Q: What does r2SCAN+rVV10 give for CsScO2 (Cmce)?
A: The conventional cell volume is 692.5 Å³ and the number of atoms in the cell is 32.

Task: estimate the mBEEF result for MoV2 (Fd-3m).
Answer: cell volume 337.5 Å³, number of atoms in the cell 24 and volume per atom 14.06 Å³

Task: estimate the DFT-LDA result for rhombohedral TlBa2SbO6 (R-3).
Answer: volume of the conventional unit cell (hexagonal axes) 441.2 Å³ and number of atoms in the cell 30

Task: estimate the DFT (PBEsol) result for hexagonal TiZrSi (P-62m).
Answer: unit cell volume 154.5 Å³ and number of formula units Z 3